First-principles data

| formula | symmetry | functional | mean linear thermal expansivity α (r2SCAN+U, T = 300 K) [ppm/°C] | linear expansion coefficient α averaged over 300–1000 K using r2SCAN with a Hubbard U correction [ppm/°C] | average Grüneisen parameter at room temperature (r2SCAN+U) | (∂p/∂T)_V (300 K, r2SCAN+U) [MPa/K] | lab value |
|---|---|---|---|---|---|---|---|
| copper monoxide (CuO) | P4₂/m, No. 84 | r²SCAN+U, quasi-harmonic to first order | 6.8 | 8.3 | 1.09 | 3.54 | CuO (C2/c): linear thermal expansion coefficient 9.3 10⁻⁶/K (mean) |